Simulation summary

trigonal GaBPSb (space group P3m1), +3% equibiaxial strain in (0001), other strain components zero
functional: GLLB-SC
m_e*: 0.25 m_e